Computed values

compound & symmetry & case & functional & E_vac − EF [eV] & lab value \\
\hline
Na2Zn3 & R-3m & (0001) surface & r²SCAN & 2.66 & - \\
Nb4MoMn & P4/mmm, No. 123 & (213) facet, treated as non-magnetic & r²SCAN & 3.75 & - \\
VWP4 & Cm, No. 8 & (10-1) facet, P termination above P and V & r²SCAN & 5.11 & - \\
ZrAu2Al & P63/mmc, No. 194 & (10-10) facet, t_film = 7.6 Å & r²SCAN & 4.23 & - \\
Gd2B3C2 & Cmmm & (010) surface, 6.8 Å film & GGA-PBEsol & 5.62 & - \\
CaLaBi6 & P4/mmm, No. 123 & (001) facet, CaBi termination above 2 Bi & r²SCAN+rVV10 & 3.53 & - \\
Sc6Al2N & Fm-3m & (111) surface & r²SCAN & 3.83 & - \\
BaYCoMnO5 & Pm & (001) surface, ending in Co over 2 O & r²SCAN & 4.38 & - \\
Zr4Pd2O & Fd-3m, No. 227 & (110) facet, Zr3Pd2O termination above Zr2Pd & r²SCAN & 3.46 & - \\
CoPt & Pmma, No. 51 & (001) facet & r²SCAN & 5.10 & - \\
Ta3V2Mo3 & Immm, No. 71 & (010) facet, t_film = 6.7 Å & HSE & 4.90 & - \\
PtCu6 & R-3m, No. 166 & (10-11) facet, t_film = 3.5 Å & GGA-PBEsol & 4.63 & - \\
ScZnSn & Pnma & (010) surface, 8.6 Å film & r²SCAN & 4.29 & - \\
orthorhombic PtSi & Pnma & (001) surface, 11.8 Å film & r²SCAN+rVV10 & 4.90 & PtSi (Pnma): work function 4.97 eV \\
orthorhombic Cr7C3 & - & (001) facet, treated as non-magnetic & GGA-PBEsol & 4.30 & - \\
RhAuIn4 & P4/mmm, No. 123 & (101) facet, t_film = 7.4 Å & GGA-PBEsol & 4.14 & - \\